DFT results

formula & space group & method & result \\
\hline
tetragonal FrK$_{2}$TaO$_{4}$ & I$\bar{4}$2m, tetragonal & MS1 & unit cell volume 363.2 Å³; number of formula units Z 2; volume per atom 22.70 Å³ \\
TaV2Ni6Zn3 & Cmmm & hybrid DFT (HSE06) & unit cell volume 289.7 Å³; number of formula units Z 2 \\
Tl2TeS4 & C2/m & DFT (LDA) & unit cell volume (Z = 2) 343.0 Å³; volume per atom 24.50 Å³ \\
orthorhombic NaZr$_{7}$Si$_{7}$Te$_{7}$ & Fmmm, orthorhombic & DFT (r2SCAN) & unit cell volume (Z = 8) 4426 Å³; volume per atom 25.15 Å³ \\
Zr2AlSi2 & Immm & DFT (r2SCAN) & unit cell volume 171.7 Å³; number of atoms in the cell 10 \\
tetragonal ordered Cd$_{0.5}$Hg$_{0.5}$SnS$_{2}$ & I$\bar{4}$2m, tetragonal & DFT-PBEsol & unit cell volume 461.2 Å³; number of atoms in the cell 16 \\
tetragonal TiZnGa$_{2}$ & P4/mmm, tetragonal & MS2 & unit cell volume (4 atoms) 58.86 Å³ \\
MnPt2N & I4/mmm & DFT-PBE & unit cell volume (8 atoms) 101.1 Å³ \\
Fr2RbAsCl6 & Fm-3m & r²SCAN+rVV10 & unit cell volume 1354 Å³; number of formula units Z 4 \\
tetragonal ordered CuSn$_{0.5}$Ge$_{0.5}$P$_{2}$ & I$\bar{4}$, tetragonal & r²SCAN+D3(BJ) & unit cell volume (16 atoms) 311.4 Å³ \\
trigonal Pm$_{6}$ZnSi$_{2}$S$_{14}$ & P3, trigonal & DFT (r2SCAN) & unit cell volume (Z = 1) 505.5 Å³; volume per atom 21.98 Å³ \\
quaternary Heusler MnCoNiSn & - & DFT (r2SCAN) & unit cell volume 220.3 Å³; number of atoms in the cell 16 \\
W6PbGe2P3 & Cmm2 & PET-OMAD-S (machine-learned potential) & unit cell volume (24 atoms) 376.8 Å³; volume per atom 15.70 Å³ \\
rhombohedral InGa$_{3}$BSb$_{5}$ & R3m, rhombohedral & DFT (LDA) & unit cell volume (hexagonal axes, Z = 3) 804.6 Å³ \\
hexagonal InZrSbO$_{6}$ & P6$_{3}$22, hexagonal & r²SCAN+rVV10 & unit cell volume (18 atoms) 223.4 Å³ \\
cubic rubidium hexaiodoplatinate & Fm$\bar{3}$m, cubic & r²SCAN+rVV10 & unit cell volume (36 atoms) 1397 Å³ \\
BeCuSb & R-3m & DFT (r2SCAN) & unit cell volume (hexagonal axes) 312.3 Å³; number of atoms in the cell 18 \\
B2 RhZr & - & DFT (r2SCAN) & unit cell volume 35.27 Å³; number of formula units Z 1 \\
LaAl3C3 & P63mc & DFT (r2SCAN) & unit cell volume 189.1 Å³; number of formula units Z 2 \\
tetragonal Sc$_{2}$HfCu & P4/mmm, tetragonal & DFT (r2SCAN) & unit cell volume 80.51 Å³; number of formula units Z 1 \\
Nb6RuIr & Pm-3 & DFT (r2SCAN) & unit cell volume 136.2 Å³; number of formula units Z 1 \\
monoclinic Mg$_{3}$Zn$_{12}$GeF$_{32}$ & C2, monoclinic & r²SCAN+rVV10 & unit cell volume (Z = 2) 1085 Å³ \\
orthorhombic Sc$_{3}$Al$_{8}$Ge & Pmmm, orthorhombic & DFT (r2SCAN) & unit cell volume (12 atoms) 204.7 Å³ \\
cubic Li$_{2}$MoS$_{4}$ & Fd$\bar{3}$m, cubic & DFT-PBEsol & unit cell volume (56 atoms) 1091 Å³; volume per atom 19.48 Å³ \\